CuAlTeS in I212121, at 300 K; r2SCAN meta-GGA; κL,a 4.4 W/(m K); lattice thermal conductivity along the b axis 3.9 W/(m K); lattice thermal conductivity κl in the c direction 4.3 W/(m K)
Y6PdBr10 in P-1, at 600 K; r2SCAN+rVV10; κL,a 0.58 W/(m K); lattice thermal conductivity along the b axis 0.51 W/(m K); lattice thermal conductivity κl in the c direction 0.48 W/(m K)
La2O2(SeO4) in C2/c, monoclinic, at a temperature of 300 K; r2SCAN meta-GGA; κL,a 2.7 W/(m K); lattice thermal conductivity along the b axis 4.2 W/(m K); lattice thermal conductivity κl in the c direction 4.5 W/(m K)
MgNiO2 in R-3m, at 600 K; r2SCAN+U; lattice thermal conductivity 11 W/(m K); isotopically pure lattice thermal conductivity 12 W/(m K); lattice thermal conductivity of a polycrystal with 100 nm grains 8.3 W/(m K); lattice thermal diffusivity (D_lat) 2.7 mm²/s; ρc_v 4.19 MJ/(m³ K); specific-heat-weighted anharmonic phonon linewidth in percent of frequency 2.7
MgSb2S4 in C2/m, monoclinic, at a temperature of 600 K; r2SCAN+rVV10; lattice thermal conductivity 1.6 W/(m K); isotopically pure lattice thermal conductivity 1.6 W/(m K); lattice thermal conductivity of a polycrystal with 100 nm grains 1.4 W/(m K); lattice thermal diffusivity (D_lat) 1.0 mm²/s; ρc_v 1.57 MJ/(m³ K); specific-heat-weighted anharmonic phonon linewidth in percent of frequency 5.8
TbPO4 in I41/amd, tetragonal, at a temperature of 600 K; r2SCAN meta-GGA; lattice thermal conductivity 7.6 W/(m K); isotopically pure lattice thermal conductivity 7.6 W/(m K); lattice thermal conductivity of a polycrystal with 100 nm grains 5.3 W/(m K); lattice thermal diffusivity (D_lat) 2.6 mm²/s; ρc_v 2.98 MJ/(m³ K); specific-heat-weighted anharmonic phonon linewidth in percent of frequency 2.2
SrIr2P2 in P3221, at 300 K; r2SCAN meta-GGA; lattice thermal conductivity 6.7 W/(m K); isotopically pure lattice thermal conductivity 6.8 W/(m K); lattice thermal conductivity of a polycrystal with 100 nm grains 3.9 W/(m K); lattice thermal diffusivity (D_lat) 3.4 mm²/s; ρc_v 1.98 MJ/(m³ K); specific-heat-weighted anharmonic phonon linewidth in percent of frequency 0.76
NaCl-type SrSe, at a temperature of 300 K; r2SCAN+rVV10; lattice thermal conductivity 18 W/(m K); isotopically pure lattice thermal conductivity 19 W/(m K); lattice thermal conductivity of a polycrystal with 100 nm grains 11 W/(m K); lattice thermal diffusivity (D_lat) 13 mm²/s; ρc_v 1.32 MJ/(m³ K); specific-heat-weighted anharmonic phonon linewidth in percent of frequency 0.66
Si2BP in I-42d, at 300 K; r2SCAN meta-GGA; lattice thermal conductivity 160 W/(m K); isotopically pure lattice thermal conductivity 170 W/(m K); lattice thermal conductivity of a polycrystal with 100 nm grains 41 W/(m K); lattice thermal diffusivity (D_lat) 85 mm²/s; ρc_v 1.92 MJ/(m³ K); specific-heat-weighted anharmonic phonon linewidth in percent of frequency 0.19
BiSe2 in C2/m, monoclinic, at a temperature of 300 K; r2SCAN+rVV10; lattice thermal conductivity 1.2 W/(m K); isotopically pure lattice thermal conductivity 1.2 W/(m K); lattice thermal conductivity of a polycrystal with 100 nm grains 0.93 W/(m K); lattice thermal diffusivity (D_lat) 0.83 mm²/s; ρc_v 1.45 MJ/(m³ K); specific-heat-weighted anharmonic phonon linewidth in percent of frequency 3.7
AgMn2InS4 in I-42m, tetragonal, at a temperature of 300 K; r2SCAN meta-GGA; κL,a 2.4 W/(m K); lattice thermal conductivity along the b axis 2.4 W/(m K); lattice thermal conductivity κl in the c direction 2.2 W/(m K)
Cu3PtO6 in R3, rhombohedral, at a temperature of 300 K; r2SCAN meta-GGA; κL,a 9.7 W/(m K); lattice thermal conductivity along the b axis 9.7 W/(m K); lattice thermal conductivity κl in the c direction 9.6 W/(m K)
ordered Ga1.75Al0.25O3 in P-1, triclinic, at a temperature of 300 K; r2SCAN meta-GGA; κL,a 12 W/(m K); lattice thermal conductivity along the b axis 13 W/(m K); lattice thermal conductivity κl in the c direction 14 W/(m K)